Simulation summary

r²SCAN predicts that NiAuSn2 in P63/mmc has a r2SCAN resistivity of a square wire of width 8 nm at 300 K of 24.1 μΩ·cm.